Calculated properties

Crystal  Space group  Method  N(E_F) [per eV per atom]
Cs3GaTe4  Imm2  r2SCAN+rVV10  0.40
Ni2HfGe  P6_3/mmc  DFT-r2SCAN  0.73
Hf2Fe12P7  P-6  DFT-r2SCAN  0.26
NbAu4  I4/mmm  DFT-r2SCAN  0.47